Calculated properties

compound & symmetry & functional & remark & result \\
\hline
L21 Zr$_{2}$TiAl & - & PBEsol & - & volume of the conventional unit cell (16 atoms) 307.6 Å³ \\
RuIr$_{4}$ & R-3m, rhombohedral & OFR2 & - & cell volume V (hexagonal axes) 210.0 Å³; number of formula units Z 3 \\
Pd6Ni2AgSn3 & C2/m & r²SCAN & - & cell volume (24 atoms) 374.2 Å³ \\
KBSiS4 & I-4 & r²SCAN & - & unit cell volume 312.3 Å³; number of atoms in the cell 14; volume per atom 22.31 Å³ \\
Si & - & optB88-vdW & - & conventional cell volume (8 atoms) 163.0 Å³ \\
Na$_{3}$ScCl$_{6}$ & P6$_{3}$/mcm, hexagonal & r²SCAN+rVV10 & - & cell volume 976.4 Å³; number of atoms in the cell 40 \\
TaNbAl$_{10}$ & P312, trigonal & r²SCAN & - & unit cell volume 191.3 Å³; number of formula units Z 1 \\
BaSrTiSnO6 & P4/nmm & MACE-MPA-0 (machine-learned potential) & doubtful: the cells may differ in a second way, such as a distortion that only some of them made, so their differences needn't come from the stated change & conventional cell volume (Z = 2) 267.6 Å³ \\
fcc Ta & - & PBEsol & - & unit cell volume (4 atoms) 72.93 Å³; volume per atom 18.23 Å³ \\
ScMn$_{6}$Fe$_{2}$Ge$_{4}$ & Cmmm, orthorhombic & r²SCAN & - & unit cell volume 394.4 Å³; number of atoms in the cell 26 \\
Sr$_{2}$Co$_{3}$O$_{8}$ & P-1, triclinic & r²SCAN+U & - & cell volume V (Z = 1) 156.4 Å³; volume per atom 12.03 Å³ \\
PbSi$_{5}$C$_{4}$Ge$_{2}$ & P3m1, trigonal & SevenNet-0 (machine-learned potential) & doubtful: it relaxed to a cell whose proportions differ from the given one's by over 8% & unit cell volume 179.4 Å³; number of formula units Z 1 \\
Ti$_{4}$N$_{5}$ & Cmcm, orthorhombic & r²SCAN & - & cell volume V 351.4 Å³; number of atoms in the cell 36 \\
RhCo & P-6m2, hexagonal & LDA & doubtful & unit-cell volume (Z = 1) 23.72 Å³ \\
Y$_{2}$B$_{3}$C$_{2}$ & Cmmm, orthorhombic & r²SCAN & - & volume of the conventional unit cell (14 atoms) 169.4 Å³; volume per atom 12.10 Å³ \\
Fe3GaSn2 & P6/mmm & WC & not the ground state & cell volume V 98.39 Å³; number of atoms in the cell 6; volume per atom 16.40 Å³ \\
B2 AgCl & - & PET-MAD-S 1.6 (machine-learned potential) & - & unit cell volume (2 atoms) 39.86 Å³ \\
CaMgAu2 & C2/m & PBEsol & - & unit cell volume (Z = 2) 169.5 Å³ \\
BaSiSe$_{3}$ & C2/m, monoclinic & r²SCAN & - & unit cell volume 583.5 Å³; number of atoms in the cell 20 \\
IrSn4 & Ccce & PET-MAD-S 1.6 (machine-learned potential) & - & volume of the unit cell (20 atoms) 464.2 Å³; volume per atom 23.21 Å³ \\
ZrBe4C3 & R-3m & r²SCAN & - & volume of the conventional unit cell (hexagonal axes) 202.6 Å³; number of formula units Z 3 \\
Ti$_{3}$NiSi$_{4}$ & Pm, monoclinic & r²SCAN & - & unit cell volume (Z = 1) 112.6 Å³ \\
Zr$_{2}$GeSiO$_{8}$ & Pmmm, orthorhombic & PBE & - & cell volume 132.1 Å³; number of formula units Z 1 \\
YTeBr & Pmmn, orthorhombic & r²SCAN+D3(BJ) & - & volume of the unit cell 208.5 Å³; number of atoms in the cell 6 \\
CaPd$_{2}$Ge$_{2}$ & I4/mmm, tetragonal & r²SCAN+SOC & - & unit cell volume 187.4 Å³; number of atoms in the cell 10 \\
tiemannite (HgSe) & - & PBEsol+D3(BJ) & - & conventional cell volume (Z = 4) 231.5 Å³; volume per atom 28.93 Å³ \\
CuAlTe$_{2}$ & I-42d, tetragonal & HSE06 & - & unit-cell volume (16 atoms) 443.2 Å³ \\
MgSnCl$_{6}$ & P312, trigonal & WC & - & cell volume V (Z = 1) 183.0 Å³ \\
Sc$_{6}$FeS$_{2}$ & P-62m, hexagonal & r²SCAN & - & unit cell volume (9 atoms) 167.9 Å³ \\
Nb$_{3}$AlC$_{2}$ & P6$_{3}$/mmc, hexagonal & LDA & - & unit cell volume (Z = 2) 157.8 Å³ \\
TiPd$_{2}$Te$_{4}$Se$_{2}$ & P3m1, trigonal & PBE+D3(BJ) & - & unit cell volume 207.0 Å³; number of formula units Z 1; volume per atom 23.00 Å³ \\
Cs2WOCl5 & I4mm & r²SCAN+U+rVV10 & - & cell volume V 516.6 Å³; number of formula units Z 2 \\